Simulation summary

r²SCAN predicts that tetragonal NbPd7Sb2 (I4/mmm) has a theoretical band gap in the presence of spin-orbit coupling of 0.00 eV.

r2SCAN+rVV10 predicts that GaSnPo (R-3m) has a theoretical band gap in the presence of spin-orbit coupling of 0.00 eV.

r²SCAN gives orthorhombic MgIrIn (Fddd) a theoretical band gap in the presence of spin-orbit coupling of 0.00 eV.

HSE06 gives trigonal BiAlSbO6 (P-31c) a theoretical band gap in the presence of spin-orbit coupling of 0.00 eV.

r²SCAN predicts that D022 TaNi3 has a theoretical band gap in the presence of spin-orbit coupling of 0.00 eV.

r²SCAN gives tetragonal Ba2Mg4InSn3 (P-4m2) a theoretical band gap in the presence of spin-orbit coupling of 0.00 eV.

HSE06 gives La4Bi2SbAs (P2/m) a theoretical band gap in the presence of spin-orbit coupling of 0.00 eV.

HSE06 gives tetragonal La2RuAuN (P4/mmm) a theoretical band gap in the presence of spin-orbit coupling of 0.00 eV.